According to r2SCAN with HSE06's opening, amorphous SiO2/largely crystalline HfO2 with a layer of W-Zr oxide containing 50% W and 50% Zr (remark: a learned potential made the glass) has a theoretical slab gap of 4.002 eV.
At the r2SCAN+rVV10 level, NaCaSmBr6 (P-31c) shows a nearest neighbours (Sm–Br) of 2.85 Å, a nearest neighbours (Ca–Br) of 2.88 Å and a nearest neighbours (Na–Br) of 2.98 Å.
According to r2SCAN+rVV10, orthorhombic BaSiO3(001)/rhombohedral KTbS2(10-14) has a work of separation of 0.608 J/m², a shortest distance across of 2.20 Å and an interface dipole of -1.18 eV.
According to DFT-PBEsol, Ti2Se3 (R-3c) (-0.5% biaxial strain in the (0001) plane) (remark: without LO-TO splitting) has a highest zone-center phonon of 311 cm-1.
At the r2SCAN+U level, Li2CoSiO4 (Pna21) (at 600 K) shows a cubic forces at classical thermal displacements percent of harmonic of 24, a four phonon percent of heat carrying phonons scattering of 10 and a tunnelling percent of conductivity of 12.
At the DFT (r2SCAN) level, SrCuAgSn2 (I-4m2) shows a reflectance (450 nm) of 54 %, a reflectance (550 nm) of 42 %, a reflectance (633 nm) of 40 % and a reflectance (650 nm) of 39 %.
According to r2SCAN+rVV10, P6/mmm ZrB2(11-20) on P42/mbc PdSe(110) has a shortest distance across of 2.05 Å.
At the hybrid DFT (HSE06) level, Fe at the Ga position (Fe(Ga)) (site 3 of 8) in monoclinic Ga8N3P3Sb2 (Cm, No. 8) (x_Fe = 6.25%) shows a density of states within about 0.4 eV of the Fermi level of 0.052 states/eV per atom, a spin polarisation near the Fermi level of 5.75 %, a net spin moment of the cell of 3.907 μB and a largest spin moment on one atom of 3.372 μB.
According to r2SCAN+rVV10, the (010) face of orthorhombic LaY3As4 (Cmmm, No. 65) (outermost layer LaYAs2, subsurface Y2As2 and, on the other side, outermost layer Y2As2, subsurface LaYAs2) has a mean surface energy of 0.86 J/m² and a mean tensile surface stress averaged over directions of 1.3 N/m.
According to r2SCAN+U, CsTlPuO4 (Imma) has a formation energy of -2.11 eV/atom.
At the DFT (r2SCAN) level, Ta4Nb3W (Pmna) shows a resistivity times mean free path along worst axis of 5.21 ×10⁻¹⁶ Ω m².
At the r2SCAN+rVV10 level, h-BN shows an electron mass (in the ab plane) of 0.50 m_e and an electron mass (along c) of 0.74 m_e.
According to mBEEF, Ca at the Ba position (Ca(Ba)) in C14 Laves phase BaMg2 (sublattice concentration 1/12) (remark: doubtful: it includes the strain energy of another functional's geometry) has a substitution energy of 0.08 eV.
At the r2SCAN+rVV10 level, monoclinic C6H5FN2O4 (Pc, No. 7) shows an electron mass (along c) of 1.8 m_e and an electron mass (along b) of 28 m_e.
According to r2SCAN shifted to the HSE06 gap, triclinic Ba2B2O5 (P-1, No. 2) has a refractive index at long wavelengths of 1.68, an electronic permittivity of 2.82, a refractive index at 589 nm of 1.70, a birefringence at long wavelengths of 0.058, a birefringence at 589 nm of 0.061 and a Abbe number of 57.
According to DFT (r2SCAN), tetragonal YCuSn2 (P4/nmm, No. 129) has a volume of 22.4 Å³/atom.
At the DFT-PBEsol level, zinc blende MgSe (F-43m, No. 216) shows a theoretical band gap of 2.52 eV. As measured, it has a band gap of 4.05 eV (zinc blende, 300 K).
At the DFT (r2SCAN) level, tetragonal AgAu14Sn (P4/mmm, No. 123) shows a formation energy of -0.01 eV/atom.
According to r2SCAN+rVV10, the (001) face of monoclinic SiSeS (C2/m, No. 12) (outermost layer Se, subsurface S) has an outer atoms move out from slab middle (Se) of 0.08 Å.
At the DFT (r2SCAN) level, rhombohedral Ba2Pd6AuBi (R-3, No. 148) shows a bulk modulus of 83 GPa.
At the r2SCAN+rVV10 level, cubic YPd3(100)/trirutile MgSb2O6(100) (remark: this method failed a lab check: work of separation) shows a work of separation of 2.83 J/m².
According to r2SCAN with HSE06 band edges, Ba at the Rb position (Ba(Rb)) in monoclinic RbZn4(BO3)3 (P2/c, No. 13) (in the growth environment that most promotes this defect) has a formation energy with Fermi level in mid gap of -0.59 eV.
According to WC, tetragonal Rh4ZnGe2 (P4/mmm, No. 123) has a density of states within about 0.2 eV of the Fermi level of 0.327 states/eV per atom.
At the DFT (LDA) level, monoclinic Mg2TiO4 (C2/m, No. 12) shows a volume of 11.4 Å³/atom.